First-principles data

LiZrPt2 (space group P4/mmm, #123); DFT-PBEsol; near-Fermi-level density of states (DOS, window half-width ≈ 0.2 eV) 0.347 states/eV per atom; average Fermi velocity 6.011 10⁵ m/s; VRH shear modulus G 53.74 GPa; stiffness matrix element C11 203.3 GPa; stiffness matrix element C12 149.7 GPa; stiffness matrix element C13 100.6 GPa